Simulation summary

[r2SCAN] Mg6ScY [P4/mmm, No. 123]: R(450 nm) = 54 %, R(550 nm) = 61 %, R(633 nm) = 61 %, R(650 nm) = 60 %
[r2SCAN] Ti2WC3 [C2/m]: density of electronic states at εF = 0.30 per eV per atom
[r²SCAN with HSE06 band edges] AgCd2GaS4 [I-42m, No. 121]: p-type limit of EF − EV = 0.61 eV, n-type Fermi-level limit below the conduction band edge = 0.21 eV
[r²SCAN+rVV10] AgGaHg2Se4 [I-42m, No. 121]: R(450 nm) = 26 %, R(550 nm) = 34 %, R(633 nm) = 31 %, R(650 nm) = 31 %
[r2SCAN] CaMg14Hf [P4/mmm]: density of electronic states at εF = 0.48 per eV per atom
[RPA, on RPBE's structures] As2Pd(100) [Pa-3, No. 205], sites: 1: adsorption energy ΔE_ads of O at the random-phase approximation (RPA) level = 1.28 eV, ΔE_ads of CO at the RPA level = -0.15 eV, RPA adsorption energy of O relative to that of CO = 1.43 eV
[r²SCAN+SOC] ordered Hf0.5Zr0.5O2 [Cmmm, No. 65], CB electrons: maximum PF/τ at room temperature = 16 ×10¹⁰ W/(m K² s), maximum PF/τ at 600 K = 46 ×10¹⁰ W/(m K² s), maximum PF/τ at 900 K = 81 ×10¹⁰ W/(m K² s)
[r2SCAN] CrRh5V2 [Pbam, No. 55]: first-neighbor distance r(V–Rh) = 2.60 Å, first-neighbor distance r(Cr–Rh) = 2.61 Å
[r²SCAN+rVV10 with HSE06 band edges] alpha-BeCl2 [Ibam, No. 72] (remark: only lower bounds): n-type Fermi-level limit below the conduction band edge = 1.73 eV
[r²SCAN+rVV10] CdIn2Se4 [P-42m, No. 111], calculated at 600 K: phonon frequency below which 50% of the heat is carried = 33 cm⁻¹, phonon frequency below which 90% of the heat is carried = 67 cm⁻¹
[rev-vdW-DF2] MoReSe6Ti [Cm, No. 8], biaxial ε∥ = -1.2%, (010) plane: electronic density of states near the Fermi level (within about 0.2 eV) = 0.272 states/eV per atom, strain energy per atom = 2.258 meV atom⁻¹, mean biaxial stress (tension positive) = -1.401 GPa
[HSE06+SOC] AsCaCu [P63/mmc, No. 194], CB electrons: Seebeck coefficient at 900 K and a carrier concentration of 1e+18 cm⁻³ = 104 μV/K, Seebeck coefficient at 900 K and a carrier concentration of 1e+19 cm⁻³ = -192 μV/K, Seebeck coefficient at 900 K and a carrier concentration of 1e+20 cm⁻³ = -374 μV/K, Seebeck coefficient at 900 K and a carrier concentration of 1e+21 cm⁻³ = -199 μV/K
[r2SCAN] CoGe3 [Cmce]: unscreened plasma frequency = 3.94 eV, Fermi-surface rms average of vF = 4.81 ×10⁵ m/s, ρ·λ = 17.0 ×10⁻¹⁶ Ω m², lowest plasma frequency ωp = 3.01 eV, Drude plasma energy (maximum over directions) = 4.41 eV, ρλ product along the best axis = 14.5 ×10⁻¹⁶ Ω m²
[r2SCAN] Al3FeOs4 [P4/mmm, No. 123]: cell volume per atom = 13.3 Å^3/atom
[r2SCAN] F12Pd4Sr [Im-3, No. 204] (remark: With all its spins parallel, the crystal lies 60 meV per spin above this order in r2SCAN, which is far more than in the model. So its spins don't follow the model, and none of these values can be relied on): Curie–Weiss temperature = -74 K
[r²SCAN, from the optical spectrum] Bi2MgO [Pmna, No. 53]: Drude plasma frequency = 2.17 eV
[r²SCAN+rVV10] iron(II,III) oxide (111) [Fd-3m] deposited on silver cobalt oxide (0001) [P63/mmc] (remark: this method failed a lab check: work of separation): work of separation = 1.63 J/m^2
[r2SCAN] EuMo2O8Tl [P4/nnc, No. 126]: average Tl vibrational frequency ωav = 36 cm⁻¹, average Eu vibrational frequency ωav = 127 cm⁻¹, average Mo vibrational frequency ωav = 289 cm⁻¹, average O vibrational frequency ωav = 419 cm⁻¹
[r²SCAN with HSE06's shift] La2O3-ZrO2-Al2O3 glass (25.9 mol% La2O3 and 22.2 mol% Al2O3, balance ZrO2) (remark: a learned potential made the glass): calculated Tauc-plot optical bandgap = 5.49 eV, real part of the refractive index at 633 nm = 1.996
[r2SCAN] Ba2Rh2Sn3 [C2/m]: unscreened plasma frequency = 3.34 eV, Fermi-surface rms average of vF = 5.20 ×10⁵ m/s, ρ·λ = 24.5 ×10⁻¹⁶ Ω m², lowest plasma frequency ωp = 2.86 eV, Drude plasma energy (maximum over directions) = 4.08 eV, ρλ product along the best axis = 17.2 ×10⁻¹⁶ Ω m²
[r2SCAN] pyrochlore O7Ti2Tm2: Fröhlich polaron constant α of conduction electrons = 2.78, stabilisation energy of the electron polaron = 230 meV, average LO phonon energy = 80 meV
[r2SCAN] Co2InZr6 [Immm, No. 71]: orbital-resolved DOS at EF for Zr 4d (eV⁻¹ per Zr atom) = 0.94, orbital-resolved DOS at EF for Co 3d (eV⁻¹ per Co atom) = 0.48, orbital-resolved DOS at EF for In 5s (eV⁻¹ per In atom) = 0.014, orbital-resolved DOS at EF for In 5p (eV⁻¹ per In atom) = 0.21
[r2SCAN] Ru2Si2Th [I4/mmm, No. 139]: absolute value of eQV_zz/h at the ruthenium nucleus = 27.3 MHz, highest pure quadrupole resonance frequency of ruthenium = 8.19 MHz, principal EFG component Vzz at the Si site = 2.14 ×10²¹ V/m², electric field gradient asymmetry η at the silicon nucleus = 0.00
[HSE06+SOC] ZrRhBi [F-43m]: intrinsic Seebeck coefficient at 600 K = 326 μV/K, intrinsic Seebeck coefficient at 900 K = 153 μV/K
[r²SCAN+rVV10 with HSE06 band edges] ordered W0.5Mo0.5TeSe [P-6m2, No. 187], W vacancy defect, growth conditions most conducive to defect formation (remark: further charges may be stable): defect formation energy at mid-gap = 4.27 eV
[r²SCAN+U] Cl8CuK2U [P2/m, No. 10]: formation energy relative to the convex hull = 76 meV atom⁻¹, ρ = 2.82 g/cm3
[r²SCAN+rVV10 with HSE06 band edges] KDyS2 [R-3m], Co on Dy's site (remark: further charges may be stable; 4f levels left out): trap level Et − Ev (-/2-) = 2.69 eV, trap depth Ec − Et (-/2-) = 0.52 eV
[r2SCAN] InRu2O6 [P-3m1]: net magnetic moment μ = 0.00 μB/atom
[r2SCAN] scandium monosilicide/beryllium telluride (001): interfacial energy γ = 0.25 J/m^2
[r²SCAN+rVV10 shifted to the HSE06 gap] C8H12N2O2 [P21/c]: energy at which direct absorption first reaches 1 per micrometre = 3.50 eV, calculated absorption onset relative to the band gap = 0.10 eV, energy at which direct absorption first reaches 10 per micrometre = 3.50 eV, 589 nm absorption coefficient due to k-conserving transitions = 0.00 per μm, ideal solar cell efficiency η (thickness L = 0.5 μm, direct absorption) = 1.2 %
[HSE06] CsReO4 [Pnma]: optical permittivity ε_opt = 2.56, refractive index n = 1.60, optical anisotropy Δn = 0.010, R (below Eg) = 0.053, electronic polarizability = 10.1 Å³ per formula unit
[PET-MAD-S 1.6 (machine-learned potential)] As9In8Lu [Cm, No. 8], closely spaced impurity pair: pair association energy (negative favors association) = -0.037 eV